According to r2SCAN+rVV10, Au2SeBr3 [P-1] has a theoretical layer band gap of 0.65 eV, a theoretical layer least direct gap of 0.73 eV and a theoretical layer band gap with spin-orbit coupling of 0.64 eV.
According to r2SCAN, Li2PtF6 [P42/mnm] has a bulk over shear modulus of 2.10, a longitudinal sound speed of 4.11 km/s, a transverse sound speed of 2.22 km/s, a mean sound speed of 2.48 km/s, a Debye temperature of 333 K and a minimum lattice thermal conductivity of 0.97 W/(m K).
At the r2SCAN+rVV10 level, C14H14O2S2 [P-1] shows a distance to the next valence band of 0.39 eV.
According to r2SCAN with HSE06 band edges, the point defect Fe_{Sr} in rock-salt strontium oxide has a transition level below conduction band (+3/+2) of 4.71 eV, a transition level above valence band (+2/+1) of 1.10 eV, a transition level below conduction band (+2/+1) of 3.70 eV, a transition level above valence band (+1/0) of 2.35 eV and a transition level below conduction band (+1/0) of 2.45 eV.
According to r2SCAN+rVV10, C12H16ClN5O2S [P-1] has an energy above hull of 244 meV/atom, a cohesive energy of 4.60 eV/atom and a density of 1.51 g/cm³.
At the r2SCAN+SOC level, the neutral point defect V_{Mo} (8-fold site) in Nb5Mo4Cu [P4/mmm] (40-atom supercell, referenced to the pure elements) (remark: doubtful: it includes the strain energy of another functional's geometry) shows a formation energy of 3.05 eV.
According to r2SCAN+rVV10, SiZrBOxNy glass (Si:Zr:B = 77:18:5, O:N = 74:26) (remark: a learned potential made the glass) has a harmonic heat capacity (100 K) of 0.214 J/(g K), a harmonic heat capacity (150 K) of 0.346 J/(g K), a harmonic heat capacity (200 K) of 0.458 J/(g K), a harmonic heat capacity (250 K) of 0.554 J/(g K), a harmonic heat capacity (300 K) of 0.633 J/(g K) and a harmonic heat capacity (400 K) of 0.752 J/(g K).
At the a learned potential level, amorphous Si77Y13Mg5Ta5 oxynitride with 17% N shows a density of 3.099 g/cm³, a number density of 72.551 atoms/nm³ and a mean coordination of the cations of 4.361.
At the PBEsol level, copper indium oxide (CuInO2) [C2/m] (remark: doubtful: it relaxed to a cell whose proportions differ from the given one's by over 8%) shows a theoretical band gap of 0.36 eV.
According to r2SCAN, the 193Ir Mössbauer spectrum of Tm5Ir4Ge10 [P4/mbm] has an isomer shift against Ir metal (Ir) of -0.03 mm/s.
According to vdW-DF-cx, the point defect Cs_{Sr} in SrAgP [P6_3/mmc] (site fraction 1/18) (remark: doubtful: it includes the strain energy of another functional's geometry) has a substitution energy of 2.09 eV.
According to r2SCAN with HSE06 band edges, the point defect Cu_{Zn} in Ca2CuZn2P3 [P6_3/mmc] (Δμ at the growth limit of lowest defect ΔHf) (remark: further charges may be stable) has a formation energy with Fermi level in mid gap of -0.47 eV.